DFT results

compound	space group	method	layer strain upon isolation from the bulk [%]	basal spacing of the crystal [Å]	d_min (interlayer, atom to atom) [Å]
FeRhSe2	P-4m2, No. 115	r²SCAN+rVV10	-0.2	5.68	3.66